First-principles data

r2SCAN run on zinc-blende tin monocarbide finished: volume of the unit cell = 127.9 Å³, number of atoms in the cell = 8, volume per atom = 15.99 Å³
PBEsol run on HfZr3Al4 (Cm, monoclinic) finished: volume of the unit cell = 304.4 Å³, number of formula units Z = 2, volume per atom = 19.03 Å³
r2SCAN run on manganese diboride (C2/m, monoclinic) finished: volume of the unit cell (Z = 4) = 90.12 Å³
SevenNet-l3i5 (machine-learned potential) run on Sn2CGe (P-4m2, tetragonal) finished: volume of the unit cell = 89.32 Å³, number of atoms in the cell = 4, volume per atom = 22.33 Å³
HSE06 run on K3NaNb4O12 (Im-3m, cubic) finished: volume of the unit cell = 499.7 Å³, number of formula units Z = 2
r2SCAN run on YCuZnAl (F-43m, cubic) finished: volume of the unit cell = 274.7 Å³, number of formula units Z = 4, volume per atom = 17.17 Å³
SevenNet-l3i5 (machine-learned potential) run on Ta3Ir2In3 (P-62m, hexagonal) (remark: doubtful: it relaxed to a cell whose proportions differ from the given one's by over 8%) finished: volume of the unit cell (Z = 1) = 149.1 Å³
PET-OMat-S (machine-learned potential) run on Mn3Rh (Pm-3m) finished: volume of the unit cell (4 atoms) = 51.20 Å³
PBE run on Ge3Sn3P2N6 (P-6, hexagonal) finished: volume of the unit cell (14 atoms) = 252.4 Å³
PBE0 run on Sm4GaSbS9 (Aea2, orthorhombic) finished: volume of the unit cell = 2753 Å³, number of atoms in the cell = 120, volume per atom = 22.94 Å³
PBEsol run on MgAg2SiSe4 (I-4) finished: volume of the unit cell = 392.2 Å³, number of atoms in the cell = 16
r²SCAN+rVV10 run on K11Zn8InF28 (C2/m, monoclinic) finished: volume of the unit cell = 1369 Å³, number of formula units Z = 2, volume per atom = 14.26 Å³
PBEsol run on LaBiCu2O4 (P-3m1, trigonal) finished: volume of the unit cell = 139.4 Å³, number of formula units Z = 1, volume per atom = 17.43 Å³
r²SCAN+rVV10 run on Ga4SbAs3 (I-42m, tetragonal) finished: volume of the unit cell (16 atoms) = 382.4 Å³, volume per atom = 23.90 Å³
AM05 run on LaYMo2N6 (Pm, monoclinic) finished: volume of the unit cell (Z = 1) = 158.4 Å³, volume per atom = 15.84 Å³
PBEsol run on NaAgN2O4 (Fdd2, orthorhombic) finished: volume of the unit cell (Z = 8) = 894.0 Å³
r2SCAN run on Y2Pd5Ge2 (P4/mmm, tetragonal) finished: volume of the unit cell (Z = 1) = 159.2 Å³
vdW-DF3-opt2 run on CsTa2RuTe2Se (P21/m) finished: volume of the unit cell (14 atoms) = 391.7 Å³
HISS run on VNiIrPt (Pmmm, orthorhombic) (remark: doubtful) finished: volume of the unit cell = 54.13 Å³, number of atoms in the cell = 4, volume per atom = 13.53 Å³
rigid-ion Morse (force field) run on titanium(IV) oxide (P6_3/mmc, hexagonal) finished: volume of the unit cell = 279.3 Å³, number of atoms in the cell = 12
r2SCAN run on TiWRuPt (P4mm, tetragonal) finished: volume of the unit cell = 61.32 Å³, number of formula units Z = 1, volume per atom = 15.33 Å³
r²SCAN+rVV10 run on Eu2Pt2O7 (Fd-3m) finished: volume of the unit cell = 1083 Å³, number of formula units Z = 8
r2SCAN run on Ti4TaMo (C2/m, monoclinic) finished: volume of the unit cell = 202.3 Å³, number of formula units Z = 2
r2SCAN run on MgZr2Ag (P4mm, tetragonal) finished: volume of the unit cell = 84.96 Å³, number of atoms in the cell = 4
r²SCAN+U run on CsOs3W2O14 (R-3m, rhombohedral) finished: volume of the unit cell (hexagonal axes, 60 atoms) = 1081 Å³
HSE06 run on Ti2AgCu (P4mm) finished: volume of the unit cell (4 atoms) = 62.26 Å³, volume per atom = 15.56 Å³
PBEsol run on Mn4Co5 (I4/mmm, tetragonal) finished: volume of the unit cell (18 atoms) = 197.0 Å³
PBEsol run on SiSn (C2/c, monoclinic) finished: volume of the unit cell (16 atoms) = 385.7 Å³, volume per atom = 24.11 Å³
PBEsol run on Ba3NAs (Pm-3m, cubic) finished: volume of the unit cell = 152.8 Å³, number of formula units Z = 1, volume per atom = 30.55 Å³
PBEsol run on CoAg (Pm-3m, cubic) finished: volume of the unit cell (2 atoms) = 27.19 Å³
PBEsol+D3 run on caesium cyanide (R3m, rhombohedral) finished: volume of the unit cell (hexagonal axes) = 210.4 Å³, number of atoms in the cell = 9
PET-OMat-S (machine-learned potential) run on RuPt2Ni2Al5 (P4mm) finished: volume of the unit cell = 134.2 Å³, number of atoms in the cell = 10